DFT results

At the PBEsol level, inverse Heusler Mn2RuSn [F-43m] (remark: doubtful: the cells may be in different spin or electronic states, so their differences needn't come from the stated change) shows a lowest zone-center optical phonon frequency (negative if imaginary) of 136.2 1/cm.